Computed values

PtZnIn (space group P-62m) by r2SCAN meta-GGA → resistivity times mean free path along worst axis 15.3 ×10⁻¹⁶ Ω m²
Rh3ZnGa2 (space group P4/mmm) by r2SCAN meta-GGA → nearest neighbours (Rh–Ga) 2.55 Å, nearest neighbours (Rh–Zn) 2.62 Å
BiSbTe2S (space group R3m) by r2SCAN+rVV10 and r2SCAN → mean longitudinal polar phonon 21 meV
La4Ga2Ge5 (space group P2/m) by r2SCAN meta-GGA → colour CIELAB (L*) 75, colour CIELAB (a*) 3, colour CIELAB (b*) 1, colour CIELAB (C*) 3
bismuthinite (bismuth trisulfide), +1.5% biaxial strain in the (100) plane by r2SCAN+D3(BJ) → lowest optical phonon at the zone centre (negative if imaginary) 16.49 cm⁻¹
beta-silicon nitride, complex formed by a phosphorus substitutional on silicon and a hydrogen interstitial defect by HSE06 hybrid DFT (remark: some electrons of P_Si–H_i(-4) may be the host's own; P_Si–H_i(-4) may not be converged) → net spin moment (charge -4) 0 μB
K2ThBr2Cl4 (space group I4/mmm) by r2SCAN+rVV10 → distance to the next valence band 0.00 eV
Mn3Fe(PO4)6 (space group R3) by r2SCAN+U → site moments (Fe) 3.56 μB